According to r²SCAN+rVV10, BaNb4O6 [P4/mmm] has a unit cell volume of 143.2 Å³ and a number of formula units Z of 1. At the rev-vdW-DF2 level, tin dibromide [P-3m1] shows a unit cell volume (3 atoms) of 102.0 Å³. According to PET-OMat-S (machine-learned potential), germanium(IV) oxide [Ima2] has a unit cell volume of 479.6 Å³ and a number of formula units Z of 8. At the PET-OMAD-S (machine-learned potential) level, InGaN2 [R3m] shows a unit cell volume (hexagonal axes) of 161.2 Å³ and a number of formula units Z of 3. At the HSE06 hybrid DFT level, Sc2TiC2 [C2/c] shows a unit cell volume (20 atoms) of 285.9 Å³. At the r²SCAN+rVV10 level, diyttrium tritelluride [R-3m] shows a unit cell volume (hexagonal axes) of 518.4 Å³, a number of formula units Z of 3 and a volume per atom of 34.56 Å³. At the r2SCAN meta-GGA level, SnPb2SiGe4 [Amm2] shows a unit cell volume of 450.8 Å³, a number of formula units Z of 2 and a volume per atom of 28.18 Å³. At the DFT (PBEsol) level, Sn2OF2 [P42/nmc] shows a unit cell volume of 336.9 Å³ and a number of formula units Z of 4. At the PET-OMAD-S+D3(BJ) (machine-learned potential) level, InGaSSe [P3m1] shows a unit cell volume of 93.40 Å³ and a number of formula units Z of 1. According to r2SCAN meta-GGA, ScAlN2 [R-3m] has a unit cell volume (hexagonal axes) of 118.2 Å³, a number of formula units Z of 3 and a volume per atom of 9.849 Å³. According to DFT-LDA, ScSb3Se4TeS [Pm] has a unit cell volume (Z = 1) of 254.4 Å³. According to r2SCAN meta-GGA, sodium hexafluoroniobate(V) [R-3] has a unit cell volume (hexagonal axes) of 421.4 Å³, a number of atoms in the cell of 24 and a volume per atom of 17.56 Å³. At the DFT (PBEsol) level, Mo2CrPdN [P4/mmm] shows a unit cell volume of 62.89 Å³ and a number of atoms in the cell of 5. According to SCAN, GaAl3B2N6 [P3m1] has a unit cell volume of 109.2 Å³ and a number of formula units Z of 1. According to r2SCAN meta-GGA, FeRhAs4 [P2/m] has a unit cell volume (Z = 1) of 97.92 Å³ and a volume per atom of 16.32 Å³. According to r2SCAN meta-GGA, SrThN2 [R-3m] has a unit cell volume (hexagonal axes) of 219.5 Å³ and a number of formula units Z of 3.